Simulation summary

r²SCAN+rVV10 run on monoclinic C2H10As2N2O4 (C2/c) finished: mass-specific isochoric heat capacity at 298 K = 0.740 J g⁻¹ K⁻¹
r²SCAN run on orthorhombic CsNaTiO3 (Cmcm) finished: mass-specific isochoric heat capacity at 298 K = 0.484 J g⁻¹ K⁻¹
r²SCAN+rVV10 run on tetragonal Cs4USe5 (I4) finished: mass-specific isochoric heat capacity at 298 K = 0.209 J g⁻¹ K⁻¹
r²SCAN+U run on gaspéite (nickel carbonate) finished: mass-specific isochoric heat capacity at 298 K = 0.632 J g⁻¹ K⁻¹
r²SCAN run on orthorhombic BaGe6N8 (Imm2) finished: mass-specific isochoric heat capacity at 298 K = 0.382 J g⁻¹ K⁻¹
r²SCAN run on VCoGe (F-43m) finished: mass-specific isochoric heat capacity at 298 K = 0.364 J g⁻¹ K⁻¹
r²SCAN+rVV10 run on orthorhombic CsCdAuS2 (Cmme) finished: mass-specific isochoric heat capacity at 298 K = 0.233 J g⁻¹ K⁻¹
r²SCAN+rVV10 run on KZnAs (P63/mmc) finished: mass-specific isochoric heat capacity at 298 K = 0.399 J g⁻¹ K⁻¹